Simulation summary

At the HSE level, Co2Ni3Al2 (space group C2/m, no. 12) shows a density of states within about 0.2 eV of the Fermi level of 0.280 states/eV per atom and a spin polarisation near the Fermi level of -14.99 %.
According to r2SCAN+U, CrWO3 (space group P21/c, no. 14) (temperature: 300 K) has a lattice thermal conductivity of 10 W/(m K), an isotopically pure lattice thermal conductivity of 10 W/(m K), a lattice thermal conductivity in 100 nm grains of 6.0 W/(m K), a lattice thermal diffusivity of 3.6 mm²/s, an isochoric heat capacity of 2.83 MJ/(m³ K) and a heat capacity weighted anharmonic linewidth percent of frequency of 1.4.
At the r²SCAN level, huntite-type YAl3(BO3)4 (remark: signs depend on the cell's orientation) shows an electrons' part of the Pockels coefficient (r11) of 0.74 pm/V and an electrons' part of the Pockels coefficient (r41) of 0.00 pm/V.
At the r²SCAN level, CrFe4Pt (space group F-43m, no. 216) shows a plasma frequency of 3.85 eV, a rms Fermi velocity of 3.88 ×10⁵ m/s, a resistivity times mean free path of 15.0 ×10⁻¹⁶ Ω m² and a spin polarisation of current of 26 %.
At the r²SCAN level, VPt3/diamond(110) shows an interface energy of 4.18 J/m².
At the r2SCAN with HSE06 band edges level, a bismuth vacancy in Ba2Bi2O5 (space group P21/c, no. 14) (at the allowed chemical potentials that minimize its formation energy) shows a formation energy with Fermi level at valence band top (charge +3) of 1.37 eV, a formation energy with Fermi level at valence band top (charge +2) of 1.63 eV, a formation energy with Fermi level at valence band top (charge +1) of 2.17 eV, a formation energy with Fermi level at valence band top (charge 0) of 2.79 eV, a formation energy with Fermi level at valence band top (charge -1) of 3.87 eV and a formation energy with Fermi level at valence band top (charge -2) of 4.98 eV.
According to r2SCAN+rVV10, C10H16O4 (space group P-1) has a mean Bader basin volume (C) of 7.0 Å³, a mean Bader basin volume (H) of 5.7 Å³ and a mean Bader basin volume (O) of 14.4 Å³.
At the r2SCAN+rVV10 level, the (210) surface of CuSb2 (space group Fm-3m) shows a surface energy of 0.5 J/m2.